1. rhombohedral KIBr₂ in R3̄m, No. 166: r2SCAN lowest optical phonon frequency at Γ (imaginary shown as negative) 55.14 1/cm, average electronic part of the relative permittivity 2.861, directionally averaged long-wavelength refractive index 1.692, birefringence Δn (n_e − n_o) 0.636
2. tetragonal InAl₄Sb₅ in I4̄m2, No. 119, (001) biaxial strain, ε_∥ = -2.4%, ε_⊥ = 0: PBEsol lowest optical phonon frequency at Γ (imaginary shown as negative) 34.25 1/cm
3. monoclinic SbTe₂ in C2/m, No. 12: r2SCAN lowest optical phonon frequency at Γ (imaginary shown as negative) 39.48 1/cm
4. orthorhombic In₂Al₂N₃As in Pmm2, No. 25: r2SCAN lowest optical phonon frequency at Γ (imaginary shown as negative) 73.39 1/cm
5. monoclinic Zn₃BiI₃ in Pm, No. 6: PET-OMAD-S (machine-learned potential) lowest optical phonon frequency at Γ (imaginary shown as negative) 24.70 1/cm
6. trigonal HfMoS₃Te in P3m1, No. 156, at 1 gigapascals: rVV10 lowest optical phonon frequency at Γ (imaginary shown as negative) 23.35 1/cm
7. trigonal CaMn₂As₂ in P3̄m1, No. 164, under biaxial strain of +1% in the (0001) plane: HSE06 (remark: not the ground state) lowest optical phonon frequency at Γ (imaginary shown as negative) 92.92 1/cm
8. trigonal GeSi₃ in P3m1, No. 156, at 2 gigapascals: PBEsol lowest optical phonon frequency at Γ (imaginary shown as negative) 77.04 1/cm, Tr(κ_L)/3 at 300 K 63.62 W/mK, κ_L perpendicular to c at 300 K 71.58 W/mK, Tr(κ_L)/3 at 300 K with zero isotopic mass variance 71.25 W/mK [expt.: Si0.75Ge0.25 (alloy, amorphous): thermal conductivity = 0.76 W/(m K) (298 K, sputtered film, out-of-plane), thermal conductivity = 0.76 W/(m K) (film, differential 3-omega)]
9. trigonal Hf₂C in P3̄1m, No. 162, with the lattice vectors of Ta₂C: PBEsol lowest optical phonon frequency at Γ (imaginary shown as negative) 62.53 1/cm
10. rhombohedral SnGe₃S₂Se₂ in R3m, No. 160, at 6 gigapascals: r2SCAN lowest optical phonon frequency at Γ (imaginary shown as negative) 57.12 1/cm
11. chalcopyrite copper aluminum ditelluride, under biaxial strain of -2.4% in the (001) plane: PBEsol+D3 lowest optical phonon frequency at Γ (imaginary shown as negative) 43.01 1/cm
12. orthorhombic PdCu₅ in Cmmm, No. 65: PET-OMat-S (machine-learned potential) lowest optical phonon frequency at Γ (imaginary shown as negative) 128.0 1/cm
13. cubic YWF₆ in Fm3̄m, No. 225: r2SCAN lowest optical phonon frequency at Γ (imaginary shown as negative) 46.74 1/cm
14. monoclinic MoSTe in Cm, No. 8, +3% strain along [010], no Poisson relaxation: r2SCAN+D3(BJ) lowest optical phonon frequency at Γ (imaginary shown as negative) 80.39 1/cm
15. trigonal AgCu₃Ga₂ in P3m1, No. 156: PET-OMat-S (machine-learned potential) lowest optical phonon frequency at Γ (imaginary shown as negative) 21.20 1/cm
16. tetragonal GaAlPSb in P4̄m2, No. 115: PET-MAD-S 1.6+D3(BJ) (machine-learned potential) lowest optical phonon frequency at Γ (imaginary shown as negative) 57.96 1/cm, Tr(κ_L)/3 at 300 K 23.36 W/mK, κ_L perpendicular to c at 300 K 26.75 W/mK, κ_ph ∥ c at 300 K 16.57 W/mK, Tr(κ_L)/3 at 300 K with zero isotopic mass variance 23.98 W/mK
17. MoS2 in P-6m2: r2SCAN+rVV10 lowest optical phonon frequency at Γ (imaginary shown as negative) 283.6 1/cm
18. Mn2CoGa in F-43m: HSE06 (remark: doubtful) lowest optical phonon frequency at Γ (imaginary shown as negative) 146.7 1/cm
19. tetragonal LuRuIn₅ in P4/mmm, No. 123: PBEsol lowest optical phonon frequency at Γ (imaginary shown as negative) 73.72 1/cm, e-ph resistivity at 300 K (I ∥ ab) 18.33 μΩ cm, c-axis resistivity due to electron-phonon scattering at 300 K 21.45 μΩ cm, electron-phonon coupling parameter 0.314, mean free path l_e of conduction electrons at 300 K 8.987 nm
20. tetragonal Hf₂Pt₃ in I4/mmm, No. 139: PBEsol lowest optical phonon frequency at Γ (imaginary shown as negative) 75.34 1/cm
21. Ag2InBS4 in I-4, +3% biaxial strain in the (001) plane, other dimensions held: r2SCAN lowest optical phonon frequency at Γ (imaginary shown as negative) 32.03 1/cm, average electronic part of the relative permittivity 6.778, directionally averaged long-wavelength refractive index 2.603
22. 1T-platinum disulfide, (101̄0) biaxial strain, ε_∥ = +3%, ε_⊥ = 0: HSE06+D3 lowest optical phonon frequency at Γ (imaginary shown as negative) 311.4 1/cm
23. hexagonal U₃Ru₂NiAl₃ in P6̄2m, No. 189: PBEsol lowest optical phonon frequency at Γ (imaginary shown as negative) 59.92 1/cm
24. cubic MnFe₃ in Pm3̄m, No. 221: HSE06 lowest optical phonon frequency at Γ (imaginary shown as negative) 192.8 1/cm